First-principles data

Q: What does DFT-r2SCAN give for YScN2 (R-3m)?
A: The unit-cell volume (hexagonal axes, 12 atoms) is 156.0 Å³ and the volume per atom is 13.00 Å³.